PET-MAD-S 1.6 (machine-learned potential) predicts that ScBS3 (R-3c) has a volume of the unit cell (hexagonal axes) of 578.6 Å³ and a number of atoms in the cell of 30.

LDA predicts that Hf$_4$TaN$_4$ (I4/m) has a volume of the unit cell of 216.5 Å³ and a number of atoms in the cell of 18.

PBEsol predicts that Ti$_4$O$_5$ (I4/m) has a volume of the unit cell of 176.6 Å³ and a number of formula units Z of 2.

r²SCAN predicts that Fe2CoB2 (P2/m) has a volume of the unit cell of 44.41 Å³ and a number of formula units Z of 1.

r2SCAN+rVV10 predicts that Fe$_2$SiO$_3$Se (Pbcm) has a volume of the unit cell (28 atoms) of 376.3 Å³.

r²SCAN predicts that Ir3Ge (I4/mcm) has a volume of the unit cell of 228.3 Å³ and a number of atoms in the cell of 16.

PET-OMAD-S (machine-learned potential) gives CuBS2 (I-42d) a volume of the unit cell (Z = 4) of 220.0 Å³ and a volume per atom of 13.75 Å³.

r2SCAN+rVV10 predicts that CsRb$_2$TaTe$_5$ (P1) has a volume of the unit cell of 675.0 Å³, a number of atoms in the cell of 18 and a volume per atom of 37.50 Å³.

PBEsol predicts that TaZr$_2$SiGe (Pmc2$_1$) has a volume of the unit cell of 351.5 Å³ and a number of atoms in the cell of 20.

revTPSS gives Ni3B (Pnma) a volume of the unit cell of 144.8 Å³ and a number of formula units Z of 4.

HSE06+D3(BJ) gives C$_8$H$_{32}$N$_4$O$_{16}$P$_4$ (I$\bar{4}$) a volume of the unit cell of 1118 Å³ and a number of atoms in the cell of 128.

PBEsol gives TiRuNiSi$_3$ (R3m) a volume of the unit cell (hexagonal axes, 18 atoms) of 261.1 Å³.

LAK gives NdRuO3 (Pm-3m) a volume of the unit cell (5 atoms) of 63.87 Å³.

HSE06 gives RbGdIn$_2$I$_6$ (R3) a volume of the unit cell (hexagonal axes) of 1498 Å³, a number of formula units Z of 3 and a volume per atom of 49.92 Å³.

rev-vdW-DF2 predicts that rock-salt indium nitride has a volume of the unit cell of 102.7 Å³, a number of atoms in the cell of 8 and a volume per atom of 12.83 Å³.

r²SCAN gives ZrMo$_2$O$_6$ (P2$_1$/c) a volume of the unit cell of 412.6 Å³ and a number of atoms in the cell of 36.

PBE+U predicts that Ba$_3$ScFeO$_6$ (R$\bar{3}$c) has a volume of the unit cell (hexagonal axes, 66 atoms) of 1046 Å³.

MACE-MPA-0 (machine-learned potential) predicts that CsAlH$_2$ (Cmcm) has a volume of the unit cell of 385.0 Å³ and a number of formula units Z of 4.

PBEsol predicts that SrMg2Sb2 (I4/mmm) has a volume of the unit cell of 285.6 Å³, a number of atoms in the cell of 10 and a volume per atom of 28.56 Å³.

r²SCAN gives Ta$_2$Nb$_5$ (I4/mmm) a volume of the unit cell (Z = 2) of 252.0 Å³.

HISS gives NiCu5Al4 (P3m1) (remark: doubtful) a volume of the unit cell of 134.5 Å³ and a number of atoms in the cell of 10.

PET-OMAD-S (machine-learned potential) predicts that beta-mercury sulfide has a volume of the unit cell of 202.6 Å³ and a number of formula units Z of 4.

PBEsol predicts that RbH$_2$I (Pmmn) has a volume of the unit cell (Z = 2) of 264.4 Å³.

revPBE gives simple cubic arsenic a volume of the unit cell (1 atom) of 20.73 Å³.

r²SCAN predicts that Sr2CuRuO6 (C2/m) has a volume of the unit cell of 238.0 Å³ and a number of atoms in the cell of 20.

rSCAN gives BaSrPt$_{10}$ (P6/mmm) a volume of the unit cell (12 atoms) of 229.0 Å³.

r²SCAN gives Ba$_5$Mg$_{44}$P$_{10}$ (Cmmm) a volume of the unit cell of 2739 Å³, a number of atoms in the cell of 118 and a volume per atom of 23.21 Å³.

r²SCAN gives CeNi5Ge3 (Cmcm) a volume of the unit cell (Z = 4) of 527.8 Å³.

r2SCAN+rVV10 predicts that Pa$_2$GeO$_6$ (Cc) has a volume of the unit cell of 526.7 Å³ and a number of formula units Z of 4.

GFN1-xTB (tight binding) gives SnSi$_3$Ge$_4$ (Cm) a volume of the unit cell of 385.6 Å³, a number of formula units Z of 2 and a volume per atom of 24.10 Å³.

PBEsol predicts that SnGeSi$_2$C$_4$ (Pm) has a volume of the unit cell of 96.88 Å³ and a number of formula units Z of 1.

TM gives Na$_2$MgZrSe$_4$ (P2/m) a volume of the unit cell (8 atoms) of 179.8 Å³ and a volume per atom of 22.47 Å³.